DFT results

r²SCAN gives the (0001) face of hexagonal SrCu (P6$_{3}$/mmc, no. 194) (remark: on (0001), N next to Sr, H to Cu and Sr) a r2SCAN E$_{act}$ for NH$_{3}$_ads dissociation of 1.13 eV, a DFT-r2SCAN reaction barrier for NH$_{3}$ dissociation starting from the free molecule and clean surface of 0.53 eV, an E$_{FS}$(NH$_{3}$ dissociation, adjacent fragments, r²SCAN) of -1.57 eV and a r2SCAN TS energy for NH$_{3}$ dissociation relative to the gas-phase molecule and clean surface of 0.531 eV.
r²SCAN predicts that trigonal LaCuZnAs$_{2}$ (P3m1, no. 156) has an incompressibility of 80 GPa.